Task: estimate the PET-OMat-S (machine-learned potential) result for MnFeF6 (R-3) (remark: not the ground state).
Answer: lowest optical phonon at the zone centre (negative if imaginary) -595.1 cm⁻¹

Task: estimate the PET-OMat-S (machine-learned potential) result for W₂Re (Cmmm).
Answer: lowest optical phonon at the zone centre (negative if imaginary) 57.43 cm⁻¹

Task: estimate the rVV10 result for Ca2In2S5 (P-3m1) (+1.6% biaxial strain in the (0001) plane).
Answer: lowest optical phonon at the zone centre (negative if imaginary) 32.24 cm⁻¹

Q: What does r2SCAN meta-GGA give for ordered In₀.₂₅Ga₀.₅Al₀.₂₅As (I4̄)?
A: The lowest optical phonon at the zone centre (negative if imaginary) is 75.96 cm⁻¹.